Compound & Space group & System & Method & Remark & Result \\
\hline
CdGeAs$_{2}$(110)/AgInSe$_{2}$(110) interface & - & - & HSE06 & not checked against measurements & barrier height for holes going from the film to the substrate 0.52 eV; barrier height for electrons going from the substrate to the film 0.09 eV \\
CuNiS$_{4}$ & P2$_{1}$/c & - & r2SCAN & - & computed E$_{gap}$ 0.00 eV \\
Mg$_{9}$V$_{10}$O$_{24}$ & P$\bar{1}$ & - & r²SCAN+U with independent particles and r²SCAN+U's gap & - & polarization-dependent absorption edge shift 0.22 eV; ε$_{∞}$ (IPA) 4.62; absorption coefficient at 589 nm 5.03 per μm; maximum theoretical power conversion efficiency (PCE) of a solar absorber layer 30 nm thick 2.5 % \\
pyroxmangite (MnSiO3) & P-1 & neutral Mn vacancy, site 2i at 0.04 0.07 0.1, Mn-rich & r²SCAN+U & - & net moment change 5 Bohr magnetons \\